First-principles data

DFT (r2SCAN) gives GaAl4Sb5 (I-4) an electronic permittivity by r2SCAN of 10.99.
DFT (r2SCAN) gives In₃VO₇ (Cmcm, #63) an electronic permittivity by r2SCAN of 6.09.
DFT (r2SCAN) gives CdAlBiTe (R3m, #160) an electronic permittivity by r2SCAN of 11.78.
DFT (r2SCAN) gives CaV₂O₆ (C2/m, #12) an electronic permittivity by r2SCAN of 4.67.
DFT (r2SCAN) predicts that tetragonal double perovskite Ba₂YTaO₆ has an electronic permittivity by r2SCAN of 4.26.
DFT (r2SCAN) gives Cs₂MgTe₂ (Cmc2₁, #36) an electronic permittivity by r2SCAN of 4.31.